| Crystal | Symmetry | Case | Theory | Remark | Result | experiment |
|---|---|---|---|---|---|---|
| AlB2-type NbB2 | P6/mmm | - | DFT (PBEsol) | - | product of resistivity and electron mean free path in the ab plane 6.160 10⁻¹⁶ Ω m²; out-of-plane (c-axis) ρλ product 5.827 10⁻¹⁶ Ω m² | - |
| CoBe4B | F-43m | - | DFT (PBE) | - | volume per atom 7.5 Å³ per atom | - |
| CaHf2S4 | P2/m | - | DFT (r2SCAN) | - | optical transmission window width above the lowest-energy plasmon 0.09 eV; spectral bandwidth of optical hyperbolicity 1.07 eV; chroma C* 18; CIE L* 45; CIE a* 10; CIE b* -16 | - |
| W2SSe3 | Pmc21 | 2D form, 2-layer slab | PBE+D3(BJ) | doubtful | E_vac − E_CBM 4.05 eV | - |
| GeC | R-3m | - | optB86b-vdW | - | hole eff. mass (directional harmonic avg.) 0.282 m0 | - |
| hexagonal TiB2 | - | at p = 5 GPa | DFT-LDA | - | DOS within ~0.2 eV of E_F 0.121 states/eV per atom | - |
| chalcopyrite CdGeP2 | I-42d | - | DFT (PBEsol) | - | calculated VBM–CBM gap 0.83 eV | band gap 1.72 eV (chalcopyrite) |
| CoAl2CrO6 | R3 | - | DFT (PBE) | - | enthalpy of formation -2.18 eV per atom | - |
| AgIn | P-3m1 | - | DFT-LDA | - | DOS within ~0.2 eV of E_F 0.333 states/eV per atom; ⟨v_F⟩ 10.25 10⁵ m/s | - |
| PO2 | R3 | spin polarization neglected | hybrid DFT (HSE06) | - | volume per atom 16.9 Å³ per atom | - |
| CoNi5Rh | Cm | - | DFT (r2SCAN) | - | crystallographic density D_x 9.70 g/cm3; ΔE vs. competing phases 4 meV/atom; E_coh per atom 4.78 eV per atom; D(E_F) 0.90 per eV per atom | - |
| Tl2Cd2Hf3S9 | C2/m | - | r²SCAN+rVV10 | - | shear elastic modulus 30 GPa; modulus of elasticity 78 GPa | - |
| TlBiF6 | Fm-3m | - | DFT (r2SCAN) | - | crystallographic density D_x 4.21 g/cm3; ΔE vs. competing phases 254 meV/atom; E_coh per atom 3.27 eV per atom | - |
| Ca2AuSb | Cmcm | - | r²SCAN+rVV10 | - | magnetic moment 0.00 μ_B/atom | - |
| RbBaZrNbO6 | F-43m | - | DFT (r2SCAN) | - | volume per atom 14.1 Å³ per atom | - |
| ZrCCl8 | P-1 | - | DFT (r2SCAN) | - | volume per atom 30.2 Å³ per atom | - |